Computed values

DFT-LDA gives Ti₃Ag₂Ga [P4/mmm] a formation energy of -0.19 eV/atom. HSE06 hybrid DFT gives NbMo₂ [P4/nmm] (remark: doubtful: it includes the strain energy of another functional's geometry) a formation energy of -0.08 eV/atom. r2SCAN+D3(BJ) gives Hf₂PSe₂ [R-3m] a formation energy of -1.51 eV/atom. DFT (PBEsol) predicts that Ni2P [I4/mcm] has a formation energy of -0.35 eV/atom. When Ni2P (P-62m) is measured, the formation enthalpy is -44 kcal/mol (298 K). r2SCAN+rVV10 predicts that InSi₂P [Pca2₁] has a formation energy of -0.13 eV/atom. DFT-LDA gives In7Te [Fm-3m] (remark: doubtful: it includes the strain energy of another functional's geometry) a formation energy of 0.00 eV/atom. r2SCAN meta-GGA predicts that Hf₆CoZn₅ [Immm] has a formation energy of -0.25 eV/atom. DFT-LDA predicts that TiPd₂ [Immm] (remark: doubtful: it includes the strain energy of another functional's geometry) has a formation energy of -0.65 eV/atom. r2SCAN meta-GGA predicts that Au₆ZnGa₂ [C2/m] has a formation energy of -0.11 eV/atom. r2SCAN meta-GGA predicts that HfTiPt₃Ni₃ [Fmmm] has a formation energy of -0.80 eV/atom. r2SCAN meta-GGA predicts that FeRh₅Ga₄ [P4/mmm] has a formation energy of -0.64 eV/atom. r2SCAN meta-GGA gives Y₂Ir₃AuSi₄ [P-4m2] a formation energy of -0.96 eV/atom. DFT (PBEsol) predicts that PbCd₄Te₅ [Imm2] has a formation energy of -0.30 eV/atom. r2SCAN+rVV10 predicts that tetragonal thallium monosulfide [I4/mcm] has a formation energy of -0.33 eV/atom. In experiments on it, the formation enthalpy is -52.72 kJ/mol (298 K). r2SCAN+rVV10 predicts that a random alloy of Sc2Te0.75S2.25 [Fddd] has a formation energy of -1.98 eV/atom. MACE-MPA-0 (machine-learned potential) gives NaZnAs [P-6m2] a formation energy of -0.39 eV/atom. DFT-LDA gives SnTeSe [Pmn2₁] a formation energy of -0.14 eV/atom. r2SCAN meta-GGA predicts that NaCrSnO₄ [Pmc2₁] has a formation energy of -2.09 eV/atom. mBEEF gives HfAgZn₂ [Fm-3m] a formation energy of -0.09 eV/atom. SG4 gives Nb₆TlIn [P-4m2] (2/2 superlattice) a formation energy of 0.05 eV/atom. DFT-LDA predicts that CsTlCu₂Ti₂Se₆ [Pm] (remark: doubtful: it includes the strain energy of another functional's geometry) has a formation energy of -0.84 eV/atom. r2SCAN meta-GGA gives Zr₅NbC₅ [C2/m] a formation energy of -0.87 eV/atom. r2SCAN meta-GGA predicts that Ta₂MoGa₂ [P4/mbm] has a formation energy of -0.27 eV/atom. r2SCAN+rVV10 predicts that Pb2TiO5 [Pc] has a formation energy of -1.98 eV/atom. r2SCAN meta-GGA gives Zr₂Pd₂Ga₃ [C2/m] a formation energy of -0.68 eV/atom. r2SCAN+rVV10 predicts that KLiHg2Cl6 [R-3] has a formation energy of -1.37 eV/atom. r2SCAN+D3(BJ)+SOC gives HfVTi₂N₄ [Pmm2] a formation energy of -1.70 eV/atom. r2SCAN+rVV10 predicts that TiSnTe4 [P2/m] has a formation energy of -0.46 eV/atom. r2SCAN meta-GGA gives TlHf₂S₄ [Pnma] a formation energy of -1.49 eV/atom. r2SCAN meta-GGA predicts that Y2Cu3AgGe4 [P-4m2] has a formation energy of -0.45 eV/atom. r2SCAN meta-GGA gives La₃FeGa₅ [P-62m] a formation energy of -0.52 eV/atom. r2SCAN meta-GGA gives Ca3Ni7Ga2 [R-3m] a formation energy of -0.28 eV/atom.